First-principles data

## intermetallic V5Rh3 in P-4m2, no. 115
DFT-r2SCAN results
unit cell volume (Z = 1): 107.6 Å³

## intermetallic CoFe in Pm-3m, no. 221
DFT-PBEsol results
cell volume V: 21.89 Å³
number of atoms in the cell: 2
volume per atom: 10.94 Å³

## intermetallic Sc4PtNi2Al in R-3m, no. 166
r²SCAN+rVV10 results
unit-cell volume (hexagonal axes): 409.0 Å³
number of formula units Z: 3
volume per atom: 17.04 Å³

## lead iron tantalum oxide Pb2FeTaO6 in P4/mmm, no. 123
DFT-PBEsol results
remark: not the ground state
unit cell volume (Z = 1): 125.4 Å³

## zirconium oxide ZrO2 in Pnma, no. 62
MACE-MPA-0 (machine-learned potential) results
unit cell volume: 262.7 Å³
number of atoms in the cell: 12
volume per atom: 21.89 Å³

## MgRu in C2
DFT-r2SCAN results
conventional cell volume (Z = 20): 640.8 Å³

## AsIn2P in P3m1, no. 156
DFT-PBEsol results
unit cell volume (4 atoms): 106.9 Å³

## intermetallic NiCu2 in P-3m1, no. 164
EAM (force field) results
unit-cell volume: 34.79 Å³
number of formula units Z: 1